Crystal & Space group & Method & Result \\
\hline
KNbO3 & Pm-3m & MACE-MPA-0+D3(BJ) (machine-learned potential) & unit-cell volume 65.60 Å³; number of formula units Z 1 \\
Rb$_{2}$TeBrCl$_{5}$ & I4mm & r2SCAN meta-GGA & unit-cell volume 565.4 Å³; number of atoms in the cell 18 \\
platinum monogermanide (PtGe) & F$\bar{4}$3m & DFT (PBEsol) & unit-cell volume (Z = 4) 170.9 Å³; volume per atom 21.36 Å³ \\
Sr$_{2}$Pd$_{4}$As$_{3}$Sb & P$\bar{4}$m2 & r2SCAN meta-GGA & unit-cell volume 208.3 Å³; number of formula units Z 1 \\